Computed values

formula & symmetry & method & result \\
\hline
Rb$_{4}$AgPu$_{3}$O$_{12}$ & Im-3m & r²SCAN & unit cell volume 644.4 Å³; number of atoms in the cell 40 \\
Mn$_{2}$CoZn & P1 & r²SCAN & cell volume (20 atoms) 263.6 Å³ \\
NiRu & R-3m & LDA & unit cell volume (hexagonal axes, 6 atoms) 70.69 Å³ \\
COS & R3m & r2SCAN+rVV10 & unit-cell volume (hexagonal axes) 177.5 Å³; number of formula units Z 3 \\